Sc$_{2}$Mg$_{3}$Co (P4/mmm, no. 123)
functional: r2SCAN
unit-cell volume (6 atoms): 123.0 Å³

CaAg3Au2 (Imm2)
functional: r2SCAN
volume of the conventional unit cell: 237.9 Å³
number of atoms in the cell: 12

BaSrCu4B4O12 (I422)
functional: PBE
remark: not the ground state
unit-cell volume: 598.8 Å³
number of atoms in the cell: 44

CaPdCu$_{4}$ (F$\bar{4}$3m, no. 216)
functional: r2SCAN
unit cell volume: 345.8 Å³
number of atoms in the cell: 24